Compound; Method; Remark; Result
P63/mmc VP(10-10) on Fm-3m HfB12(110); r²SCAN+rVV10; -; "work of separation 2.87 J/m²; shortest distance across 1.86 Å; contact potential -0.16 eV"
hexagonal Be(0001) on orthorhombic NiGe(101); r²SCAN+rVV10; -; "work of separation 3.09 J/m²; shortest distance across 2.15 Å; contact potential 0.657 eV"
cubic ZrN(100) on trigonal Cs2PtC2(11-20); r²SCAN+rVV10; this method failed a lab check: work of separation; work of separation 0.70 J/m²
P63mc BeO(10-10) on R-3c Ga2O3(10-11); r²SCAN+rVV10; -; "work of separation 2.54 J/m²; shortest distance across 1.59 Å; interface dipole -0.25 eV"
Be(0001) on CoSi(110) (FeSi structure); r²SCAN+rVV10; -; "work of separation 2.51 J/m²; work of adhesion (at most twice the metal's surface energy) 2.51 J/m²; contact angle 75 degrees; spacing 1.41 Å"
rhombohedral InSe(0001) on tetragonal BaTiO3(100); r²SCAN+rVV10; -; "work of separation 0.334 J/m²; shortest distance across 3.08 Å; interface dipole -0.253 eV"
Pbcn W2C(101) on F-43m AlSb(110); r²SCAN+rVV10; this method failed a lab check: work of separation; work of separation 2.36 J/m²
tetragonal V8N(100) on hexagonal PdTe(10-10); r²SCAN+rVV10; -; "work of separation 3.04 J/m²; shortest distance across 2.59 Å; contact potential 0.06 eV"
TiSi2(010) [Cmcm] on cubic MnS(100); r²SCAN+rVV10; this method failed a lab check: work of separation; work of separation 2.23 J/m²
Fm-3m SrF2(110) on I-42d MgSiAs2(101); r²SCAN+rVV10; -; "work of separation 0.82 J/m²; shortest distance across 1.88 Å; interface dipole -1.59 eV"
AgMg(110) on a RuB2(110) (ruthenium diboride type) substrate; r²SCAN+rVV10; -; "work of separation 2.75 J/m²; work of adhesion (at most twice the metal's surface energy) 2.18 J/m²; contact angle 0 degrees; spacing 1.92 Å"
rhombohedral RbLaS2(10-14) on TiO2(100) [P42/mnm]; r²SCAN+rVV10; -; "work of separation 0.689 J/m²; shortest distance across 2.34 Å; interface dipole -1.40 eV"
Sb(0001) on a TiSi2(111) (C49 structure) substrate; r²SCAN+rVV10; -; "work of separation 0.74 J/m²; contact angle 0 degrees; spacing 2.21 Å"
orthorhombic ScGe(010) on fluorite-type NiSi2(110); r²SCAN+rVV10; -; "work of separation 2.03 J/m²; shortest distance across 2.65 Å; contact potential -1.80 eV"
PbFCl-type BaHCl(001) on cubic BaO(100); r²SCAN+rVV10; -; "work of separation 0.26 J/m²; shortest distance across 3.27 Å; interface dipole 0.38 eV"
mullite-type Bi2Al4O9(010) on tetragonal BaTiO3(110), lattice match 3; r²SCAN+rVV10; -; "work of separation 0.492 J/m²; shortest distance across 2.23 Å; interface dipole -0.711 eV"